Computed values

With r2SCAN+U, we obtain for trigonal FeO₆TeY (P-31c) (absolute temperature 300 K) a cutoff frequency for 50% of the phonon heat transport in 100 nm grains of 89 cm-1 and a cutoff frequency for 90% of the phonon heat transport in 100 nm grains of 225 cm-1.
With DFT-r2SCAN, we obtain for cubic AlN₈Ti₇ (Fm-3m) a pressure shift rate of the highest-frequency vibrational mode of 2.8 cm-1/GPa, a Gruneisen parameter of the highest phonon mode of 1.27, a minimum mode Grüneisen parameter for frequencies at or above 50 cm-1 of 1.1 and a K of 292 GPa.
With DFT-r2SCAN, we obtain for rhombohedral Mg₂Sn₃ (R-3m) a formation energy per atom of 0.03 eV per atom.
With DFT-r2SCAN, we obtain for Ta substituting for Nb in tetragonal Mo₆NbV (P4/mmm) (sublattice concentration 1/4) a mean density of states in a window of roughly ±0.4 eV centred on EF of 0.511 states/eV per atom.